First-principles data

Calculations on Rb3Ac2Ta3O12 [R3, #146] with DFT (r2SCAN) yield a magnetic moment of 0.00 μB/formula unit.

With DFT (r2SCAN), we obtain for Y4GaSnO [Cmcm, #63] a magnetic moment of 0.70 μB per formula unit.